DFT results

Compound & Space group & Method & Remark & Result \\
\hline
NaSn2As2 & R-3m & CHGNet 0.3.0 (machine-learned potential) & doubtful: it relaxed to a cell whose proportions differ from the given one's by over 8% & cell volume V (hexagonal axes) 395.2 Å³; number of formula units Z 3; volume per atom 26.34 Å³ \\
CsBe4As3 & P4/mmm & SevenNet-0 (machine-learned potential) & - & cell volume V 153.6 Å³; number of formula units Z 1; volume per atom 19.20 Å³ \\
Hf3Nb3Pt2 & Pmm2 & PET-OMat-S (machine-learned potential) & - & cell volume V (Z = 1) 148.8 Å³ \\
PtAgC4N4 & Cmcm & rVV10 & - & cell volume V 734.1 Å³; number of formula units Z 4; volume per atom 18.35 Å³ \\
SiO2 & Fddd & PBEsol & - & cell volume V (Z = 16) 664.1 Å³ \\
ZnNi4AlP & P4/mmm & r²SCAN & - & cell volume V 82.00 Å³; number of formula units Z 1 \\
NbMn & Pm-3m & r²SCAN & - & cell volume V (Z = 1) 28.42 Å³; volume per atom 14.21 Å³ \\
HfTiV2Si4 & Pmmm & HSE06 & - & cell volume V 114.7 Å³; number of formula units Z 1; volume per atom 14.33 Å³ \\
KFeF3 & P4/mmm & PET-OMat-S (machine-learned potential) & - & cell volume V 73.47 Å³; number of formula units Z 1; volume per atom 14.69 Å³ \\
monoclinic Cu2GeS3 & - & B3LYP & - & cell volume V (Z = 4) 472.3 Å³ \\
GeSiO4 & P-421m & MACE-MPA-0 (machine-learned potential) & - & cell volume V 106.4 Å³; number of formula units Z 2; volume per atom 8.864 Å³ \\
InB2P3 & P3m1 & PET-MAD-S 1.6 (machine-learned potential) & - & cell volume V (Z = 1) 96.45 Å³ \\
ZrTiSe4 & P2/m & HSE06+D3(BJ) & - & cell volume V 132.1 Å³; number of formula units Z 1; volume per atom 22.02 Å³ \\
lautite (CuAsS) & - & SevenNet-0 (machine-learned potential) & - & cell volume V (12 atoms) 238.1 Å³; volume per atom 19.84 Å³ \\
SrNi2Ge2O7 & Cmcm & PBE+U & - & cell volume V (Z = 4) 705.1 Å³ \\
NaSnN & P63mc & rev-vdW-DF2 & - & cell volume V (Z = 2) 105.7 Å³ \\